Simulation summary

When a chlorine atom occupying a sulfur lattice site (ClS) in BaB2S4 in Cc is calculated with the study of a defect in HSE06 (with r²SCAN+rVV10's lattice and size correction), the acceptor transition level of the defect above the valence band maximum (HSE06) is 3.61 eV, the deepest defect level from the nearest band edge (HSE06) is 0.64 eV and the HSE06 dopant donor ionization energy EC − ED is 0.64 eV.